Simulation summary

HSE06+D3(BJ) run on monoclinic ZrSnSe₂Te₂ [Cm, monoclinic] (remark: doubtful: it includes the strain energy of another functional's geometry) finished: E_form = -0.73 eV per atom
r2SCAN run on hexagonal ZnAu₃Cu₃ [P6₃/m, hexagonal] finished: E_form = -0.09 eV per atom
r²SCAN+rVV10 run on SiS2-type BeBr₂ finished: E_form = -1.14 eV per atom [experimental value: formation enthalpy = -369.9 kJ/mol (298 K)]
HSE06 run on Cd2HgS2Te [Imm2] finished: E_form = -0.55 eV per atom
optB86b-vdW run on monoclinic NbSe₃ [P2₁/m, monoclinic] finished: E_form = -0.71 eV per atom
r2SCAN run on orthorhombic Ag₂RhSr₃ [Pnma, orthorhombic] finished: E_form = -0.26 eV per atom
MS0 run on Al3O [P6322] finished: E_form = -0.64 eV per atom
SevenNet-l3i5 (machine-learned potential) run on cubic In₄PtPd₃ [Im3̄m, cubic] finished: E_form = -0.48 eV per atom
r²SCAN+rVV10 run on triclinic C₂₀H₁₆N₁₄Ni [P1̄, triclinic] finished: E_form = 0.15 eV per atom
PBEsol run on orthorhombic In₂CrSbO₈ [Cmmm, orthorhombic] finished: E_form = -1.55 eV per atom
PBEsol run on ScZn3InO6 [R3m] finished: E_form = -1.90 eV per atom
r²SCAN+rVV10 run on triclinic C₄H₆O₆ [P1̄, triclinic] finished: E_form = -0.86 eV per atom